## Eu$_3$HgO in Pm$\bar{3}$m
r2SCAN+rVV10 results
field gradient Vzz (Eu): -21.4 ×10²¹ V/m²
field gradient's asymmetry (Eu): 0.00
quadrupole coupling size (Eu): 468 MHz
highest NQR line (Eu): 140 MHz
field gradient Vzz (Hg): 0.00 ×10²¹ V/m²
field gradient Vzz (O): 0.00 ×10²¹ V/m²

## La$_3$IrPd$_2$Sn$_3$ in P$\bar{6}$2m, (10$\bar{1}$0) slab, film 13.1 angstroms in thickness
DFT (PBEsol) results
work function: 2.75 eV

## Y$_4$TeS$_3$ in P6$_3$/mmc
DFT (r2SCAN) results
highest phonon energy: 39 meV

## platinum(001)/β-gallia-structured alumina(100)
r2SCAN+rVV10 results
remark: this method failed a lab check: a work of adhesion's change between two substrates
work of separation: 0.750 J/m²
work of adhesion (at most twice the metal's surface energy): 0.746 J/m²
contact angle: 135 degrees
observed: Pt on Al2O3 (α): work of adhesion = 2.16 J/m² ((0001) face, liquid metal, sessile drop)

## PbTeO$_4$ (lead(II) tellurate) in C2/c
DFT (r2SCAN) results
hole mass (at 15° from c): 1.5 m_e
hole mass (at 15° from the normal to the bc plane): 2.8 m_e
hole mass (along b): 9.7 m_e

## Ba$_2$Ag$_5$SbSe$_5$S in Cm
hybrid DFT (HSE06) results
computed band gap: 1.45 eV

## Sc$_{12}$Co$_6$In in Im$\bar{3}$
DFT (r2SCAN) results
Curie temperature: 193 K
mean field temperature: 286 K
Curie Weiss temperature: 286 K

## WMoS$_3$Se in Pmc2$_1$, 2D sheet, 1 layer thick
r2SCAN+D3(BJ) results
cleavage energy: 0.46 J/m²